Computed values

compound	symmetry	system	functional	remark	result
Pca21 Bi2MoO6(110) on Fd-3m Si(100), fit 2	-	-	r2SCAN+rVV10 with HSE06 band edges	-	valence offset (film less substrate) -2.30 eV; conduction offset (film less substrate) -0.373 eV
CuNb<sub>2</sub>Zn<sub>3</sub>	P6<sub>3</sub>/mmc	neutral v<sub>Nb</sub> defect, 36-atom cell	r2SCAN	-	mean outward shift of the defect site's first shell of neighbours -0.003 Å; largest shift of a host atom 0.067 Å
W (111) [Pm-3n]/MoTe<sub>2</sub> (0001) [P6<sub>3</sub>/mmc]	-	-	r2SCAN+rVV10	-	shortest distance across 2.74 Å; interface dipole -0.07 eV
BaGe<sub>2</sub>Te<sub>4</sub>	I4/m	-	r2SCAN+rVV10	-	states at the Fermi level per eV per atom of its element (Ba 5d) 0.11; states at the Fermi level per eV per atom of its element (Ge 4s) 0.18; states at the Fermi level per eV per atom of its element (Ge 4p) 0.12; states at the Fermi level per eV per atom of its element (Te 5s) 0.010; states at the Fermi level per eV per atom of its element (Te 5p) 0.24
InAs (100) contacted by TaN	-	-	r2SCAN with HSE06 band edges	this method failed a lab check: a barrier's change between two contacts on one III–V crystal; this method failed a lab check: a barrier's change between two nitrides or other such compounds on Si or Ge	electron barrier -0.0741 eV; hole barrier 0.323 eV
Na<sub>3</sub>Pu<sub>2</sub>Se<sub>6</sub>Tl	C2/m	-	r2SCAN+rVV10	-	distance to the next valence band of its spin 0.00 eV
ordered AuBr<sub>0.5</sub>I<sub>0.5</sub>	P4<sub>2</sub>cm	isolated sheet, 1 layer	TASK	doubtful	surface ionization energy 4.91 eV
ordered ZnS<sub>0.2</sub>Te<sub>0.8</sub>	I-4	-	r2SCAN+rVV10	-	formation energy -0.61 eV/atom
Cu<sub>5</sub>O<sub>4</sub>Rb<sub>3</sub>	P2<sub>1</sub>/c	-	r2SCAN	-	energy above hull 0.0 meV/atom; cohesive energy 3.69 eV/atom; density 4.25 g/cm³
GaP	-	B migration by the interstitial mechanism, zinc-blende, charge -1	r2SCAN	-	migration barrier (in all three dimensions) 0.90 eV
CuPt<sub>3</sub>Si<sub>4</sub>Sr<sub>2</sub>	P-4m2	-	r2SCAN	-	states at Fermi level with spin-orbit coupling 0.41 per eV per atom
Cr<sub>13</sub>V<sub>3</sub>	Amm2	-	r2SCAN	-	plasma frequency 4.22 eV; rms Fermi velocity 4.05 ×10⁵ m/s; resistivity times mean free path 12.2 ×10⁻¹⁶ Ω m²; lowest plasma frequency 3.97 eV; highest plasma frequency 4.67 eV; resistivity times mean free path along best axis 9.10 ×10⁻¹⁶ Ω m²
barium iodate	C2/c	-	r2SCAN	-	net magnetic moment 0.00 μB/atom
BaTa/a-Al<sub>2</sub>O<sub>3</sub> interface	-	-	r2SCAN	a learned potential made the glass	work function of the parted electrode 2.319 eV; unrelaxed work of separation 2.155 J/m²
Cd<sub>3</sub>Se<sub>2</sub>Te<sub>4</sub>Zn<sub>3</sub>	Pm	-	Stillinger-Weber (force field)	-	volume 29.0 Å³/atom
Hf3CN2	C2/m	C2/m order with 50% unlike pairs	PBEsol	-	calculated band gap 0.00 eV
Ag<sub>3</sub>Al<sub>4</sub>Ca<sub>2</sub>Sn	P-4m2	-	r2SCAN	-	states at the Fermi level 0.37 per eV per atom
Cl<sub>4</sub>F<sub>2</sub>Rb<sub>2</sub>Tc	C2/m	-	r2SCAN+rVV10	-	hole mass (along a) 3.0 m_e; hole mass (along b) 7.7 m_e
ordered Hf<sub>0.5</sub>Ti<sub>0.5</sub>N(1 0 0) slab	C2/m	4.6 Å film	r2SCAN	-	mean distance to the nearest neighbour 2.028 Å; distance between the film's outermost nuclei 3.360 Å; shortest distance between two atoms 1.939 Å
Au<sub>4</sub>MgZr	C2/m	-	r2SCAN	-	reflectance (450 nm) 46 %; reflectance (550 nm) 51 %; reflectance (633 nm) 48 %; reflectance (650 nm) 48 %
Mg2ZnAs2	Ibam	-	r2SCAN	-	formation energy -0.53 eV/atom
As<sub>2</sub>CrNiSr	I-4m2	-	r2SCAN	-	electrons per atom (filled shells, Cr 3d) 5.1; band centre from the Fermi level (filled shells, Cr 3d) -2.41 eV; electrons per atom (filled shells, Ni 3d) 8.9; band centre from the Fermi level (filled shells, Ni 3d) -2.24 eV; electrons per atom (filled shells, As 4s) 1.7; band centre from the Fermi level (filled shells, As 4s) -11.55 eV
A15 niobium-tin(2 1 1) slab	-	Nb-terminated, with NbSn beneath	r2SCAN	-	tensile surface stress averaged over directions 1.6 N/m
Ruddlesden-Popper Fe<sub>2</sub>O<sub>6</sub>Sr<sub>3</sub>	-	-	r2SCAN	-	mean spins with what they induce (Fe) 4.68 μB
Ba2PtIn7	P-4m2	-	r2SCAN	-	unscreened plasma energy of free electrons 4.25 eV; least unscreened plasma energy over polarisations 2.92 eV; lowest plasmon 10.59 eV; plasmonic quality −ε1/ε2 at 633 nm 0.30; sunlight absorbed by an opaque piece 38 %; daylight through a 10 nm film 24 %
Co8IrS8	Fm-3m	-	r2SCAN	-	states at the Fermi level 0.28 per eV per atom
Au<sub>3</sub>Ni	P4/mmm	-	RPA@r2SCAN	-	formation energy 0.05 eV/atom
vanadium tetrafluoride	P2<sub>1</sub>/c	-	HSE06	-	electronic permittivity 2.60; refractive index 1.61; birefringence 0.033; reflectance below the gap 0.055; electronic polarisability 5.01 Å³ per formula unit
Cu<sub>2</sub>F<sub>8</sub>HgNa	I422	-	r2SCAN	-	states at the Fermi level per eV per atom of its element (Cu 3d) 1.21; states at the Fermi level per eV per atom of its element (Hg 5d) 0.092; states at the Fermi level per eV per atom of its element (F 2p) 0.34
B<sub>2</sub>Ir<sub>5</sub>NiSc<sub>2</sub>	P4/mbm	-	r2SCAN	-	sizes of spin moments (with spin-orbit coupling, Ni) 1.02 μB
ordered BiOBr<sub>0.5</sub>I<sub>0.5</sub>	P4mm	-	rev-vdW-DF2	-	density 7.904 g/cm³; mean distance to the nearest neighbour 2.661 Å; lattice constant a 3.978 Å; lattice constant c 8.720 Å; mean distance from the Bi site to its 4 nearest neighbours 2.348 Å
Ni<sub>3</sub>Sc<sub>2</sub>Zn	P6<sub>3</sub>/mmc	-	r2SCAN	-	plasma frequency 3.86 eV; rms Fermi velocity 3.70 ×10⁵ m/s; resistivity times mean free path 13.3 ×10⁻¹⁶ Ω m²; lowest plasma frequency 3.12 eV; highest plasma frequency 5.01 eV; resistivity times mean free path along best axis 9.31 ×10⁻¹⁶ Ω m²